Simulation summary

Ca4NdO(BO3)3 (space group Cm) | r2SCAN | minimum B–O interatomic distance: 1.37 Å | minimum Nd–O interatomic distance: 2.29 Å | minimum Ca–O interatomic distance: 2.30 Å